First-principles data

Formula & Symmetry & System & Method & Result & experiment \\
\hline
Hf2TiBi2 & Cmc2_1 & - & r2SCAN meta-GGA & energy above hull 77 meV/atom; cohesive energy 4.56 eV/atom; states at Fermi level 0.65 per eV per atom; unenhanced Sommerfeld coefficient 7.70 mJ/(mol K²); density 12.07 g/cm³; formation energy with spin-orbit coupling -0.131 eV/atom & - \\
Ti2IrCu & Fm-3m & - & r2SCAN meta-GGA & energy above hull 39 meV/atom; cohesive energy 5.65 eV/atom; states at Fermi level 0.95 per eV per atom; unenhanced Sommerfeld coefficient 8.96 mJ/(mol K²); density 10 g/cm³; formation energy with spin-orbit coupling -0.551 eV/atom & - \\
NbPdCu & I4mm & - & r2SCAN meta-GGA & energy above hull 94 meV/atom; cohesive energy 4.94 eV/atom; states at Fermi level 0.75 per eV per atom; unenhanced Sommerfeld coefficient 5.31 mJ/(mol K²); density 9.90 g/cm³ & - \\
CaAs2 & P21/m & - & r2SCAN meta-GGA & isochoric heat capacity (50 K) 24.0 J/(mol K); isochoric heat capacity (100 K) 50.7 J/(mol K); isochoric heat capacity (200 K) 67.2 J/(mol K); isochoric heat capacity (298 K) 71.1 J/(mol K); isochoric heat capacity (600 K) 73.8 J/(mol K); isochoric heat capacity (1000 K) 74.4 J/(mol K) & - \\
Sc3Pt8Al19 & P6_3/mmc & element: Sc & a learned potential, harmonic, at constant volume, without any electrons' part, on a structure that the potential relaxed and DFT didn't & harmonic heat capacity at 298 K by a learned potential 669 J/(mol K) & - \\
NiPt & Amm2 & uniaxial strain ∥ [001]: +1% & PBEsol+DMFT & electronic heat capacity coefficient γ 22.78 mJ/(mol K²) & unstrained Pt0.5Ni0.5 (alloy, disordered fcc, Fm-3m): Sommerfeld coefficient = 12.81 mJ/(mol K²) (polycrystal, disordered, low-temperature specific heat) \\
Mo2Si2O7 & P-31m & - & r2SCAN+U, quasi-harmonic to first order, at constant pressure, with the electrons' part, if any & heat capacity at constant pressure at 300 K by r2SCAN+U 182 J/(mol K) & - \\
Nb2CS2 & R-3m & - & r2SCAN+rVV10 & energy above hull 37 meV/atom; cohesive energy 6.53 eV/atom; states at Fermi level 0.31 per eV per atom; unenhanced Sommerfeld coefficient 3.70 mJ/(mol K²); density 5.43 g/cm³ & - \\
Ga2Al2N3As & Cmm2 & - & DFT (PBEsol) & lowest optical phonon at the zone centre (negative if imaginary) 130.8 cm⁻¹; mean linear thermal expansion coefficient at 300 K 5.147 10⁻⁶/K; mean Grüneisen parameter at 300 K 0.916; heat capacity at constant pressure at 300 K 154.40 J/(mol K); entropy at 298.15 K 151.12 J/(mol K) & - \\
CrMoB3 & C2/m & m/n superlattice, m = 2, n = 2 & PBEsol+DMFT & electronic heat capacity coefficient γ 11.965 mJ/(mol K²) & - \\
Y2Ni3IrAs4 & P-4m2 & - & r2SCAN meta-GGA & energy above hull 98 meV/atom; cohesive energy 4.89 eV/atom; states at Fermi level 0.42 per eV per atom; unenhanced Sommerfeld coefficient 10.0 mJ/(mol K²); density 8.57 g/cm³; formation energy with spin-orbit coupling -0.805 eV/atom & - \\
MoPt14Cu & P4/mmm & - & r2SCAN meta-GGA & energy above hull 21 meV/atom; cohesive energy 5.69 eV/atom; states at Fermi level 1.16 per eV per atom; unenhanced Sommerfeld coefficient 43.7 mJ/(mol K²); density 19.92 g/cm³; formation energy with spin-orbit coupling -0.118 eV/atom & - \\
Sc8As3PSe4 & R-3m & - & r2SCAN meta-GGA & energy above hull 9 meV/atom; cohesive energy 5.18 eV/atom; states at Fermi level 0.42 per eV per atom; unenhanced Sommerfeld coefficient 15.8 mJ/(mol K²); density 4.76 g/cm³ & - \\
Ru2ZrN & Cmmm & - & PBEsol+DMFT & electronic heat capacity coefficient γ 7.076 mJ/(mol K²) & - \\
CaCuSb & P6_3/mmc & - & r2SCAN meta-GGA & vibrational entropy (50 K) 15.0 J/(mol K); vibrational entropy (100 K) 44.1 J/(mol K); vibrational entropy (200 K) 87.9 J/(mol K); vibrational entropy (298 K) 116.1 J/(mol K); vibrational entropy (600 K) 167.1 J/(mol K); vibrational entropy (1000 K) 205.2 J/(mol K) & - \\
Ni6SnGeSe8 & Imm2 & - & PBEsol+DMFT & electronic heat capacity coefficient γ 58.26 mJ/(mol K²) & - \\
Mg8Ag6Zn & R-3 & - & r2SCAN meta-GGA & energy above hull 97 meV/atom; cohesive energy 2.25 eV/atom; states at Fermi level 0.43 per eV per atom; unenhanced Sommerfeld coefficient 15.3 mJ/(mol K²); density 4.94 g/cm³ & - \\
ZnGa2Al9 & P4/mmm & - & r2SCAN meta-GGA & energy above hull 52 meV/atom; cohesive energy 3.24 eV/atom; states at Fermi level 0.34 per eV per atom; unenhanced Sommerfeld coefficient 9.6 mJ/(mol K²); density 3.88 g/cm³ & - \\
Li2Au4AlSn & R-3m & - & r2SCAN meta-GGA & energy above hull 1 meV/atom; cohesive energy 3.42 eV/atom; states at Fermi level 0.26 per eV per atom; unenhanced Sommerfeld coefficient 4.96 mJ/(mol K²); density 11.79 g/cm³; formation energy with spin-orbit coupling -0.461 eV/atom & - \\
srebrodolskite (dicalcium ferrite) (Ca2Fe2O5) & - & - & r2SCAN+U & isochoric heat capacity (50 K) 22.5 J/(mol K); isochoric heat capacity (100 K) 73.8 J/(mol K); isochoric heat capacity (200 K) 145.8 J/(mol K); isochoric heat capacity (298 K) 179.1 J/(mol K); isochoric heat capacity (600 K) 210.6 J/(mol K); isochoric heat capacity (1000 K) 219.6 J/(mol K) & heat capacity = 190.1 J/(mol K) (298 K) \\
half-Heusler MgNiSb & - & - & r2SCAN meta-GGA & energy above hull 0.0 meV/atom; cohesive energy 3.41 eV/atom; states at Fermi level 0.48 per eV per atom; unenhanced Sommerfeld coefficient 3.36 mJ/(mol K²); density 6.19 g/cm³; formation energy with spin-orbit coupling -0.437 eV/atom & - \\
Y8Al & I4/mmm & - & r2SCAN meta-GGA & energy above hull 108 meV/atom; cohesive energy 4.07 eV/atom; states at Fermi level 1.06 per eV per atom; unenhanced Sommerfeld coefficient 22.59 mJ/(mol K²); density 4.38 g/cm³ & - \\
BaYCuSe3 & Cmcm & - & r2SCAN+rVV10 & vibrational entropy (50 K) 33.0 J/(mol K); vibrational entropy (100 K) 93.6 J/(mol K); vibrational entropy (200 K) 182.4 J/(mol K); vibrational entropy (298 K) 238.8 J/(mol K); vibrational entropy (600 K) 341.4 J/(mol K); vibrational entropy (1000 K) 417.6 J/(mol K) & - \\
Mg2NiRuSb2 & Ibam & - & r2SCAN meta-GGA & energy above hull 53 meV/atom; cohesive energy 3.59 eV/atom; states at Fermi level 0.46 per eV per atom; unenhanced Sommerfeld coefficient 6.48 mJ/(mol K²); density 6.62 g/cm³; formation energy with spin-orbit coupling -0.346 eV/atom & - \\
Ni3Sb & I4/mmm & - & r2SCAN, quasi-harmonic to first order, at constant pressure, with the electrons' part, if any & heat capacity at constant pressure at 300 K by r2SCAN 98.4 J/(mol K) & - \\
Hf5Al2C3 & R-3m & - & r2SCAN meta-GGA & vibrational entropy (50 K) 18 J/(mol K); vibrational entropy (100 K) 73 J/(mol K); vibrational entropy (200 K) 174 J/(mol K); vibrational entropy (298 K) 250 J/(mol K); vibrational entropy (600 K) 405 J/(mol K); vibrational entropy (1000 K) 528 J/(mol K) & - \\
vanadium dioxide(B) (VO2) & C2/m & - & r2SCAN meta-GGA & energy above hull 0.0 meV/atom; cohesive energy 6.09 eV/atom; states at Fermi level 0.30 per eV per atom; unenhanced Sommerfeld coefficient 2.10 mJ/(mol K²); density 4.07 g/cm³ & density = 4.05 g/cm³ (VO2(B)); VO2 (P21/c): cohesive energy = 5.96 eV per atom (heats of formation) \\
HfPdAs & P-62m & - & r2SCAN meta-GGA & energy above hull 111 meV/atom; cohesive energy 5.27 eV/atom; states at Fermi level 0.55 per eV per atom; unenhanced Sommerfeld coefficient 3.87 mJ/(mol K²); density 11.73 g/cm³; formation energy with spin-orbit coupling -0.825 eV/atom & - \\
Eu2SiN3 & Cmce & - & r2SCAN meta-GGA & energy above hull 0.0 meV/atom; cohesive energy 5.33 eV/atom; states at Fermi level 0.93 per eV per atom; unenhanced Sommerfeld coefficient 13.14 mJ/(mol K²); density 7.42 g/cm³ & - \\
SrCo3Ga2 & P6/mmm & - & r2SCAN meta-GGA & energy above hull 235 meV/atom; cohesive energy 3.67 eV/atom; states at Fermi level 0.61 per eV per atom; unenhanced Sommerfeld coefficient 8.58 mJ/(mol K²); density 6.89 g/cm³ & - \\
YCoP & P63/mmc & - & r2SCAN meta-GGA & energy above hull 165 meV/atom; cohesive energy 5.16 eV/atom; states at Fermi level 0.57 per eV per atom; unenhanced Sommerfeld coefficient 4.02 mJ/(mol K²); density 5.87 g/cm³ & - \\
Fe3CoNi6 & P2_1/m & - & r2SCAN meta-GGA & energy above hull 72 meV/atom; cohesive energy 4.74 eV/atom; states at Fermi level 0.62 per eV per atom; unenhanced Sommerfeld coefficient 14.5 mJ/(mol K²); density 8.79 g/cm³ & - \\